{"formula": "tin germanide Sn2Ge", "sg": "P4_2/ncm", "case": "temperature: 300", "xc": "HSE", "lattice thermal conductivity (LTC) along the highest-LTC direction, HSE06-BTE, 300 K [W/m-K]": 17.69, "directionally averaged lattice thermal conductivity κL of the isotopically pure crystal at 300 K from the HSE06 phonon BTE [W/m-K]": 17.51, "τ_4ph⁻¹/τ_tot⁻¹ for heat-carrying phonons at T = 300 K (HSE06, Boltzmann equation) [%]": 10.9, "cutoff MFP giving half of the total lattice thermal conductivity at 300 K by the BTE with the HSE06 hybrid functional [nm]": 637.3, "aa component of the lattice thermal conductivity tensor at 300 K (phonon Boltzmann equation, DFT-HSE06) [W/m-K]": 17.69, "κL along b at 300 K (BTE, HSE06) [W/m-K]": 17.69}
{"formula": "ZnGeN2", "sg": "I-42d", "case": "temperature: 300", "xc": "HSE", "lattice thermal conductivity (LTC) along the highest-LTC direction, HSE06-BTE, 300 K [W/m-K]": 70.51, "directionally averaged lattice thermal conductivity κL of the isotopically pure crystal at 300 K from the HSE06 phonon BTE [W/m-K]": 71.71, "τ_4ph⁻¹/τ_tot⁻¹ for heat-carrying phonons at T = 300 K (HSE06, Boltzmann equation) [%]": 3.2, "cutoff MFP giving half of the total lattice thermal conductivity at 300 K by the BTE with the HSE06 hybrid functional [nm]": 309.7, "aa component of the lattice thermal conductivity tensor at 300 K (phonon Boltzmann equation, DFT-HSE06) [W/m-K]": 62.93, "κL along b at 300 K (BTE, HSE06) [W/m-K]": 62.93}